Computed values

Q: What does r2SCAN give for a (01-12)-oriented surface of iron cobalt germanide Fe2Co3Ge (space group P-3m1, No. 164) (outermost layer Fe2Co3Ge, subsurface Fe2Co3Ge)?
A: The outward displacement of the outermost Fe atoms relative to the slab centre is -0.04 Å, the outward displacement of the outermost Co atoms relative to the slab centre is -0.10 Å and the outward displacement of the outermost Ge atoms relative to the slab centre is 0.11 Å.

Q: What does r2SCAN+rVV10 give for Ge2AsTe3 (space group Immm, No. 71)?
A: The calculated band gap E_g is 0.00 eV.

Q: What does HSE06 give for a native Ti interstitial in titanium tin oxide TiSn3O8 (space group Immm, No. 71)?
A: The transition level ε(4+/3+) measured from the VBM is 2.29 eV, the transition level ε(4+/3+) measured down from the CBM is 1.49 eV, the transition level ε(3+/2+) measured from the VBM is 3.34 eV and the transition level ε(3+/2+) measured down from the CBM is 0.44 eV.

Q: What does HSE06 give for an Ag interstitial defect in a-Al0.5N0.5 (averaged over sites) (remark: this method failed its lab check in oxides; a learned potential made the glass; only 1 of 6 sites gave a value)?
A: The effective Hubbard correlation energy U of the defect in the +1 charge state is 3.25 eV.

Task: estimate the r2SCAN result for the Tb-Ni-In compound Tb2Ni2In (space group Cmmm, No. 65).
Answer: volume-normalized absorption cross section of a small nanosphere in water (400–700 nm) 18 μm²/μm³ and volume-normalized absorption cross section of a small nanosphere in water (700–1350 nm) 5.9 μm²/μm³

Q: What does r2SCAN give for the Mg-Zr-Zn compound Mg2ZrZn (space group P4mm, No. 99)?
A: The bulk modulus is 61 GPa.

Q: What does r2SCAN with HSE06 band edges give for a F vacancy in barium strontium fluoride BaSr3F8 (space group Pm-3m, No. 221)?
A: The spectral width of the emission at room temperature (h⁺ capture, initial q = 0) is 0.70 eV.

Q: What does r2SCAN+U give for a (112)-oriented surface of nickel(II) selenate (NiSeO4) (space group Cmcm, No. 63) (outermost layer O, subsurface O)?
A: The E − E_VBM of occupied surface states is 0.42 eV, the depth of empty surface states below the conduction band minimum is 0.12 eV and the mean of the two principal surface stresses (tension positive) is 0.9 N/m.